Calculated properties

According to r²SCAN and r²SCAN+rVV10, Sr4BiAsO (I4mm) has an ε(0) of 18.5.
According to GGA-PBEsol, CsNaLiLaI6 (R3) has an ε(0) of 8.3.